Simulation summary

Task: estimate the r²SCAN+U result for CuNiMnO4 (space group P4_322).
Answer: position of the strongest IR band 516 cm⁻¹, integrated intensity of the strongest infrared band 1226 km/mol per formula unit, summed intensity of all IR-active modes per unit volume 77.57 km/mol per Å³, relative contribution of the strongest band to the total infrared intensity 22 % and maximum zone-center phonon frequency without the nonanalytic correction 681 cm⁻¹